First-principles data

| Crystal | Symmetry | Case | Theory | Remark | Result | experiment |
|---|---|---|---|---|---|---|
| AgIrLa2Mg4 | Amm2 | - | DFT-r2SCAN | - | density of states at the Fermi level with spin-orbit coupling 0.50 per eV per atom | - |
| Au3Ca4Ge | I4/mmm | - | DFT-r2SCAN | - | density of states at the Fermi level with spin-orbit coupling 0.44 per eV per atom | - |
| Ba3GeS5 | Pnma | - | r²SCAN and r²SCAN+rVV10 | - | highest polar longitudinal optical phonon frequency 446 cm⁻¹ | - |
| LiBr·H2O | Cmcm | - | DFT-HSE06 | - | high-frequency dielectric constant ε_∞ 2.77; refraction index 1.66; birefringence Δn 0.029; sub-bandgap reflectance 0.062; electronic part of the polarisability (α_el) 5.62 Å³ per formula unit | - |
| BiSbTi2Zr2 | I4mm | - | DFT-r2SCAN | - | d(log moment)/d(log volume) 3.77; incompressibility K 111 GPa | - |
| Al4InP3Se3 | Pmm2 | - | DFT-PBEsol | - | V/N 23.3 A^3/atom | - |
| PbS4Tl2Zr | C2/c | - | r²SCAN+rVV10 | - | Zr quadrupolar coupling constant C_Q (absolute value) 2.76 MHz; highest nuclear quadrupole resonance frequency of zirconium 0.828 MHz | - |
| Ag2CuSn9 | C2/m | - | HISS+SOC | - | computed electronic band gap 0.00 eV | - |
| S3Ti2 | R-3 | - | DFT-r2SCAN | - | reflectance at a wavelength of 450 nm 29 %; reflectance at a wavelength of 550 nm 34 %; reflectance at a wavelength of 633 nm 28 %; reflectance at a wavelength of 650 nm 28 % | - |
| BiKP2S7 | P2_1/c | - | r²SCAN+rVV10 | - | stiffness matrix element C46 2.2 GPa | - |
| covellite CuS | P6_3/mmc | p-type conduction | r²SCAN+SOC | The undoped crystal's own electrons and holes change the coefficient by 10 μV/K or more up to 10²¹ per cm³ at 300 K, up to 10²¹ at 600 K and up to 10²¹ at 900 K, and the second set's often at heavier doping and lower temperature too. Those values hang on the overlap, and on giving electrons and holes the same relaxation time. r2SCAN can close a real gap. HSE06 gives these bands no gap | S (900 K, doping 1e+18 cm⁻³) 24 μV/K; S (900 K, doping 1e+19 cm⁻³) 24 μV/K; S (900 K, doping 1e+20 cm⁻³) 24 μV/K; S (900 K, doping 1e+21 cm⁻³) 21 μV/K | - |
| CaGe2NbO7 | C2 | - | DFT-r2SCAN | - | bulk modulus K 134 GPa | - |
| AgPt2 | Cmmm | - | DFT-r2SCAN | - | V/N 15.8 A^3/atom | - |
| Ni3Pd5 | Cmmm | - | r²SCAN+SOC | - | spin-only magnetisation 0.47 T | - |
| C12H11ClN4O2Pd | C2/m | - | r²SCAN+SOC | - | valence-band spin splitting Δ_v 0.00 meV; α (VB spin splitting) 0.00 eV Å; conduction-band spin splitting Δ_c 0.00 meV; conduction-band spin-splitting coefficient α 0.00 eV Å | - |
| GeNi2O6Sc | P1 | - | r²SCAN+U | - | stiffness matrix element C44 96.5 GPa; stiffness matrix element C55 97.8 GPa; stiffness matrix element C66 97.1 GPa; stiffness matrix element C14 3.1 GPa; stiffness matrix element C15 10.0 GPa; stiffness matrix element C16 10.8 GPa | - |
| La5O12Pb2 | C2/m | - | HISS | - | V/N 16.2 A^3/atom | - |
| NiCoSnO5 | Cc | - | r²SCAN+U+rVV10 | - | ΔH_f -1.34 eV per atom | - |
| Ni2O3 | C2/m | - | DFT-HSE06 | - | computed lowest direct bandgap 2.43 eV; ρ_calc 5.42 g cm⁻³; formation energy ΔE_cp relative to the most competing phases 188 meV atom⁻¹ | Ni2O3 (phase not stated): density = 4.83 g/cm³ |
| CuMnTe2Tl | I-4m2 | - | r²SCAN+rVV10 | - | manganese 3d band centre (filled states only, valence band top at zero) -3.08 eV; 5s orbital population per Te atom (occupied states) 1.8; tellurium 5s band centre (filled states only, valence band top at zero) -11.49 eV; 5p orbital population per Te atom (occupied states) 4.7; tellurium 5p band centre (filled states only, valence band top at zero) -2.94 eV | - |
| Fm-3m Rh(111) on P-1 In4Sn3O12(001) | - | - | r²SCAN+rVV10 with HSE06 band edges | this method failed a lab check: a barrier's change between two metals on one substrate | electron barrier height -0.10 eV; hole barrier height 2.88 eV | - |
| Ag2Al | Cm | - | PET-OMat-S (machine-learned potential) | - | lowest optical-branch frequency at the BZ center (negative for an imaginary mode) 58.30 cm⁻¹ | - |
| CaCrF5 | P2_12_12_1 | - | r²SCAN+U | - | ⟨V_Bader⟩(Ca) 12.0 Å3; ⟨V_Bader⟩(Cr) 7.5 Å3; ⟨V_Bader⟩(F) 14.0 Å3 | - |
| AgCeCuK2S4 | Cm | - | PET-OMat-S (machine-learned potential) | - | V/N 24.3 A^3/atom | - |